Calculated properties

With PBEsol, we obtain for Cs4H4TeSSe2 in Cm (remark: doubtful) a hole mass (harmonic mean over directions) of 0.913 m_e. With vdW-DF2, we obtain for Mg4MnSe2Te3 in Imm2 (remark: not the ground state; doubtful) a hole mass (harmonic mean over directions) of 0.513 m_e. With r²SCAN, we obtain for NaMgBO3 in P-1 a hole mass (harmonic mean over directions) of 4.098 m_e. With PBEsol, we obtain for Ag2InBSe4 in I-4 a hole mass (harmonic mean over directions) of 0.611 m_e, a shear modulus (Hill average) of 16.09 GPa, a Young's modulus (Hill average) of 44.63 GPa, an elastic constant C11 of 85.13 GPa and an elastic constant C12 of 57.21 GPa. With GAM, we obtain for the magnesium cadmium zinc oxide MgCd2Zn2O5 in P1 a hole mass (harmonic mean over directions) of 0.637 m_e. With r²SCAN+D3(BJ), we obtain for the lanthanum scandium indium nitride La2Sc2InN5 in R3m (remark: doubtful) a hole mass (harmonic mean over directions) of 0.877 m_e. With PBEsol, we obtain for Ge3Si in P-4m2 (at 8 GPa) (remark: doubtful: the gap is so narrow that the bands may be inverted) a hole mass (harmonic mean over directions) of 0.130 m_e. With LDA, we obtain for the strontium magnesium telluride Sr2MgTe3 in P-3m1 a hole mass (harmonic mean over directions) of 0.294 m_e. With r²SCAN, we obtain for K2NaTaO8 in I-42m a hole mass (harmonic mean over directions) of 3.443 m_e. With PBEsol, we obtain for HgAlTlSnBr4 in Cm a hole mass (harmonic mean over directions) of 0.450 m_e. With LDA, we obtain for CaB2F8 in P-3m1 ((0001) plane strained biaxially by +1.6%, remaining dimensions unchanged) (remark: doubtful: it relaxed to a cell whose proportions differ from the given one's by over 8%) a hole mass (harmonic mean over directions) of 6.088 m_e, an energy relative to the unstrained cell of 2.452 meV/atom and a mean in-plane stress, positive in tension of 2.168 GPa. With PBEsol, we obtain for CdZn4S3Te2 in Imm2 a hole mass (harmonic mean over directions) of 0.502 m_e.